DFT results

r2SCAN + spin-orbit coupling predicts that ordered Cd0.5Zn0.5O (Pna2_1, no. 33) (remark: The undoped crystal's own electrons and holes change the coefficient by 10 μV/K or more up to 10¹⁹ per cm³ at 600 K and up to 10²⁰ at 900 K, and the second set's often at heavier doping and lower temperature too. Those values, of which some even have their sign reversed, hang on the gap, and on giving electrons and holes the same relaxation time. r2SCAN usually makes a gap too narrow. HSE06 gives these bands a gap of 1.59 eV) has a undoped conductivity over relaxation time (a, 300 K) of 0.00025 ×10¹⁸ per Ω m s, a undoped conductivity over relaxation time (a, 600 K) of 0.068 ×10¹⁸ per Ω m s, a undoped conductivity over relaxation time (a, 900 K) of 0.53 ×10¹⁸ per Ω m s, a undoped conductivity over relaxation time (b, 300 K) of 0.00026 ×10¹⁸ per Ω m s, a undoped conductivity over relaxation time (b, 600 K) of 0.069 ×10¹⁸ per Ω m s and a undoped conductivity over relaxation time (b, 900 K) of 0.54 ×10¹⁸ per Ω m s.
r2SCAN meta-GGA gives Cl2CsILi2 (P2_1/m, no. 11) a mean electron mass of 0.41 electron masses.
r2SCAN+rVV10 gives a V3Sn(110)/aluminum antimonide (110) junction a shortest distance across of 2.46 Å and an interface dipole of -0.48 eV.
r2SCAN shifted to the HSE06 gap predicts that LaTeO4F (C2/m) has an onset of direct absorption at 1 per μm of 5.26 eV, a calculated onset above band gap of 0.21 eV, an onset of direct absorption at 10 per μm of 5.55 eV, a direct absorption at 589 nm of 0.00 per μm and an efficiency of an ideal solar cell 0.5 μm thick by direct absorption of 0.0 %.
r2SCAN meta-GGA gives intermetallic Fe2CuAl2 (R-3m, no. 166) a mean Bader charge (Fe) of -0.69 e, a mean Bader charge (Cu) of -1.32 e and a mean Bader charge (Al) of 1.35 e.
r2SCAN with HSE06 band edges gives the Y self-interstitial in Y6WO12 (yttrium tungsten oxide) (R-3, no. 148) (at the allowed chemical potentials that minimize its formation energy) (remark: further charges may be stable) a formation energy with Fermi level at valence band top (charge +3) of -5.19 eV, a formation energy with Fermi level at valence band top (charge +2) of -2.30 eV and a formation energy with Fermi level at valence band top (charge +1) of 1.38 eV.
r2SCAN meta-GGA predicts that the (10-12) facet of As2CaO6 (P6_3/mcm, no. 193) has a surface energy of 0.87 J/m².
PET-OMAD-S (machine-learned potential) predicts that the (100) surface of Ta4Mo (I4/m) (18.2 Å film) has a surface energy of 3.10 J/m².